First-principles data

## Ag1 Pd2 Sn1 (P-6m2)
PET-OMat-S (machine-learned potential) results
elastic constant C11: 99.08 GPa
elastic constant C12: 103.8 GPa
elastic constant C13: 80.61 GPa
elastic constant C33: 141.6 GPa
elastic constant C44: 47.01 GPa

## LiBiO2 (P4mm)
MACE-MPA-0+D3(BJ) (machine-learned potential) results
remark: doubtful: the cell is unstable against strain in DFT
elastic constant C11: 105.9 GPa
elastic constant C12: 117.7 GPa
elastic constant C13: 15.38 GPa
elastic constant C33: 41.08 GPa
elastic constant C44: 8.74 GPa

## Al1 Pt1 Ti2 (P4/mmm)
r²SCAN results
remark: doubtful: the cell is unstable against strain in DFT
elastic constant C11: 124.3 GPa
elastic constant C12: 202.9 GPa
elastic constant C13: 129.8 GPa
elastic constant C33: 225.2 GPa
elastic constant C44: 62.73 GPa

## Mo1 Se4 Sn1 (I-4)
DFT-LDA results
elastic constant C11: 28.67 GPa
elastic constant C12: 14.54 GPa
elastic constant C13: 17.31 GPa
elastic constant C33: 35.70 GPa
elastic constant C44: -11.53 GPa

## Al1 Cu2 Mo1 (F-43m)
GGA-PBEsol results
elastic constant C11: 177.5 GPa
elastic constant C12: 153.2 GPa
elastic constant C44: 75.91 GPa
Poisson's ratio (Voigt–Reuss–Hill average): 0.392

## rock-salt tin selenide
GGA-PBEsol results
elastic constant C11: 146.4 GPa
maximum zone-centre vibrational frequency of the computational cell: 90.21 cm^-1